Formula  Space group  System  Method  Result
SnNiTm  Pnma  -  r2SCAN  Bader volume averaged over Tm sites 15.9 Å^3; Bader volume averaged over Ni sites 17.9 Å^3; Bader volume averaged over Sn sites 24.5 Å^3
α-Fe2O3  R-3c  Fe 2p3/2 core level  r2SCAN+U  BE relative to the VBM 711.38 eV